Calculated properties

r²SCAN predicts that Cd₄Ag₂PtRh (P4/mmm) (remark: metallic, and in good metals electrons carry most of the heat) has a Debye sound velocity of 1.84 km/s, a maximum sound velocity over all directions of 4.10 km/s, a lowest elastic wave velocity along any direction of 1.09 km/s, a polycrystalline acoustic impedance of 43.0 MRayl and an amorphous limit of the lattice thermal conductivity at 300 K from the Cahill model of 0.55 W/(m K). r²SCAN gives Sm₂OSeF₂ (P6₃/m) a Debye sound velocity of 2.99 km/s, a maximum sound velocity over all directions of 5.31 km/s, a lowest elastic wave velocity along any direction of 2.55 km/s, a polycrystalline acoustic impedance of 33.8 MRayl and an amorphous limit of the lattice thermal conductivity at 300 K from the Cahill model of 0.78 W/(m K). GGA-PBEsol gives ZrSrGeO₅ (C2/c) a Debye sound velocity of 3.23 km/s, a maximum sound velocity over all directions of 7.14 km/s, a lowest elastic wave velocity along any direction of 1.60 km/s, a polycrystalline acoustic impedance of 28.1 MRayl and an amorphous limit of the lattice thermal conductivity at 300 K from the Cahill model of 0.98 W/(m K). r²SCAN gives ZrYb₂S₄ (Cmmm) a Debye sound velocity of 2.93 km/s, a maximum sound velocity over all directions of 4.82 km/s, a lowest elastic wave velocity along any direction of 2.32 km/s, a polycrystalline acoustic impedance of 24.8 MRayl and an amorphous limit of the lattice thermal conductivity at 300 K from the Cahill model of 0.62 W/(m K). GGA-PBE predicts that AuPtLa (C2/m) (remark: metallic, and in good metals electrons carry most of the heat) has a Debye sound velocity of 1.44 km/s, a maximum sound velocity over all directions of 3.37 km/s, a lowest elastic wave velocity along any direction of 0.84 km/s, a polycrystalline acoustic impedance of 39.3 MRayl and an amorphous limit of the lattice thermal conductivity at 300 K from the Cahill model of 0.38 W/(m K). r2SCAN+rVV10 predicts that Li2GeTeO6 (R3) has a Debye sound velocity of 2.95 km/s, a maximum sound velocity over all directions of 7.56 km/s, a lowest elastic wave velocity along any direction of 1.66 km/s, a polycrystalline acoustic impedance of 28.2 MRayl and an amorphous limit of the lattice thermal conductivity at 300 K from the Cahill model of 1.16 W/(m K). r2SCAN+rVV10 predicts that ordered Rb₀.₅K₀.₅Te (P6₃/mmc) has a Debye sound velocity of 1.51 km/s, a maximum sound velocity over all directions of 2.66 km/s, a lowest elastic wave velocity along any direction of 1.14 km/s, a polycrystalline acoustic impedance of 9.1 MRayl and an amorphous limit of the lattice thermal conductivity at 300 K from the Cahill model of 0.23 W/(m K). r²SCAN predicts that MgGeB₂O₆ (R3̄) has a Debye sound velocity of 5.55 km/s, a maximum sound velocity over all directions of 10.14 km/s, a lowest elastic wave velocity along any direction of 4.15 km/s, a polycrystalline acoustic impedance of 35.7 MRayl and an amorphous limit of the lattice thermal conductivity at 300 K from the Cahill model of 1.69 W/(m K).